beryllium-doped BP with a dopant concentration of 10^19.6 cm⁻³, grown at 1100 °C and anion share 0.35 by HSE (25% exact exchange, 33% in cubic BN) defect energies in mass action → log10 of the holes per cm³ 19.60, log10 of the solubility per cm³ 18.99, supersaturation 0.349 eV
GaAs, doped with 10^19.22 cm⁻³ Zn, grown at 650 °C with anion share 0.57 and 10^−1 bar of hydrogen, annealed at 550 °C by VASP (PBEsol with hybrid band edges) → log10 of the holes per cm³ 19.22, acceptor level 0.0223 eV, log10 of the solubility per cm³ 19.69, supersaturation -0.178 eV